Simulation summary

r²SCAN+rVV10 gives LiCu3ZrSe4 (P-43m) a cell volume of 192.6 Å³, a number of atoms in the cell of 9 and a volume per atom of 21.40 Å³.

r²SCAN+rVV10 predicts that Hf4RhCu (Cmmm, #65) has a cell volume (12 atoms) of 219.8 Å³ and a volume per atom of 18.32 Å³.

rigid-ion Morse (force field) gives Mn3NiTi2O8 (R-3m) (remark: not the ground state) a cell volume (hexagonal axes) of 480.7 Å³ and a number of atoms in the cell of 42.

SevenNet-0 (machine-learned potential) gives Co3Pt2NiSi3 (P3m1, #156) a cell volume of 121.6 Å³, a number of atoms in the cell of 9 and a volume per atom of 13.51 Å³.

LAK gives Cs2NaAlCl6 (Fm-3m, #225) a cell volume of 1075 Å³, a number of atoms in the cell of 40 and a volume per atom of 26.87 Å³.

LAK predicts that TiVSi (P4/nmm, #129) has a cell volume (Z = 2) of 88.68 Å³.

r²SCAN+D3(BJ)+SOC gives Zn3Ge (Pm-3m, #221) a cell volume of 60.73 Å³ and a number of atoms in the cell of 4.

PBEsol predicts that Y6SnGeC2 (Fm-3m, #225) has a cell volume (40 atoms) of 884.7 Å³.

EAM (force field) predicts that Pt4Ni (I4/m, #87) has a cell volume (10 atoms) of 141.2 Å³ and a volume per atom of 14.12 Å³.

r²SCAN predicts that Ca3Ta3NbN8 (R-3m, #166) has a cell volume (hexagonal axes) of 568.8 Å³, a number of atoms in the cell of 45 and a volume per atom of 12.64 Å³.

MACE-MPA-0 (machine-learned potential) predicts that La2Ru3RhSi2P2 (C2, #5) has a cell volume (Z = 2) of 346.1 Å³.

rev-vdW-DF2 gives La2GaAl2Ge (P-6m2, #187) a cell volume of 144.8 Å³ and a number of atoms in the cell of 6.

PBE+D3(BJ) predicts that NaCl-type indium(II) selenide has a cell volume of 199.2 Å³, a number of atoms in the cell of 8 and a volume per atom of 24.90 Å³.

PBE predicts that HgZnSe2 (P3m1, #156) has a cell volume of 107.9 Å³ and a number of formula units Z of 1.

r²SCAN gives orthorhombic beryllium silicon nitride a cell volume of 133.3 Å³, a number of formula units Z of 4 and a volume per atom of 8.330 Å³.

HSE06+D3 gives GeGaSbSe (P3m1, #156) a cell volume (4 atoms) of 115.0 Å³.

PBE gives SrCuOS (Pmmm, #47) a cell volume of 73.91 Å³ and a number of formula units Z of 1.

r²SCAN+rVV10 gives Na3HI2 (C2/c, #15) a cell volume (48 atoms) of 1303 Å³ and a volume per atom of 27.15 Å³.

r²SCAN+U gives SrCo3Pd4O12 (Im-3, #204) a cell volume (40 atoms) of 428.0 Å³.

r²SCAN+U predicts that Cu3Mg4Fe3Sb2O15 (P-62m, #189) has a cell volume of 313.5 Å³, a number of atoms in the cell of 27 and a volume per atom of 11.61 Å³.

PBEsol gives antifluorite dilithium telluride a cell volume of 268.0 Å³, a number of atoms in the cell of 12 and a volume per atom of 22.34 Å³.

PBE+D3(BJ) predicts that lithium magnesium germanate (C2/m, #12) has a cell volume (16 atoms) of 143.4 Å³ and a volume per atom of 8.960 Å³.

r²SCAN predicts that ZrWO4 (C2/m) has a cell volume (24 atoms) of 286.6 Å³.

r²SCAN gives LiInSi2O6 (C2/c, #15) a cell volume of 451.2 Å³ and a number of formula units Z of 4.

PBEsol predicts that Cs2NaInCl6 (Fm-3m) has a cell volume (Z = 4) of 1157 Å³.

PBEsol gives beryllium (P63/mmc, #194) a cell volume of 15.71 Å³, a number of atoms in the cell of 2 and a volume per atom of 7.856 Å³.

LDA gives CaBa2Br6 (R-3m) a cell volume (hexagonal axes) of 942.9 Å³ and a number of atoms in the cell of 27.

SevenNet-0 (machine-learned potential) gives YMg2SbO6 (R3, #146) a cell volume (hexagonal axes) of 363.9 Å³ and a number of atoms in the cell of 30.

SevenNet-l3i5 (machine-learned potential) predicts that TaNO (I41md) has a cell volume (12 atoms) of 160.0 Å³.

r²SCAN gives SrRhSi (P213) a cell volume of 271.0 Å³ and a number of atoms in the cell of 12.

WC gives BaLaAlO4 (I4mm, #107) a cell volume of 187.4 Å³ and a number of formula units Z of 2.

PBE+rVV10L gives TiZr2N3 (P-3m1, #164) a cell volume of 67.38 Å³ and a number of formula units Z of 1.